Simulation summary

Crystal & Space group & System & Method & Median phonon mean free path for heat conduction [nm] & Median v$_g$ (heat carriers) [km s⁻¹] & Median τ$_{ph}$ (heat carriers) [ps] \\
\hline
Ca$_3$TeSe$_2$ & P$\bar{3}$m1 & at 300 K & r2SCAN+rVV10 & 33 & 2.2 & 14 \\